DFT results

C29H23OP (Cc, No. 9) by rVV10 → unit cell volume 2163 Å³, number of formula units Z 4
W2Ta (P63/mmc, No. 194) by PBEsol → conventional cell volume 204.8 Å³, number of formula units Z 4
Sn2In3Te6 (R-3m, No. 166) by r²SCAN+rVV10 → cell volume (hexagonal axes) 1029 Å³, number of atoms in the cell 33
AlNbO4 (aluminium niobate) (F-43m, No. 216) by PET-OMat-S (machine-learned potential) → unit cell volume 585.1 Å³, number of atoms in the cell 24
MgTlBi (Pnma) by r²SCAN+rVV10 → cell volume V (Z = 4) 355.1 Å³
AlBa3N3 (P21/c, No. 14) by r2SCAN → unit cell volume (Z = 4) 551.0 Å³
Ga3NiY3Si2 (P-62m, No. 189) by r²SCAN+rVV10 → unit cell volume 166.7 Å³, number of formula units Z 1
ZrBaSi2O7 (Imma, No. 74) by PBE → cell volume 489.6 Å³, number of atoms in the cell 44
AlLaF6 (Fm-3m, No. 225) by r2SCAN → unit cell volume (32 atoms) 567.7 Å³
Fe3Mn2 (Immm, No. 71) by PBE (remark: doubtful) → volume of the conventional unit cell 109.8 Å³, number of formula units Z 2
GaAg2Au2 (C2/c, No. 15) by SG4 → volume of the unit cell 330.4 Å³, number of atoms in the cell 20
double perovskite strontium copper tungstate by HSE06 → unit cell volume (Z = 2) 248.2 Å³
Sn2Sc3Rb3Se10 (C2/m, No. 12) by r²SCAN+rVV10 → unit cell volume (36 atoms) 1077 Å³
IrFe4Sc3C2 (P4/mbm, No. 127) by PBE → unit cell volume (Z = 2) 248.0 Å³, volume per atom 12.40 Å³
Ga2Cu2TeSe3 (C2, No. 5) by r2SCAN → unit cell volume 370.1 Å³, number of formula units Z 2
hexagonal tungsten carbide by PBEsol → unit-cell volume 20.57 Å³, number of formula units Z 1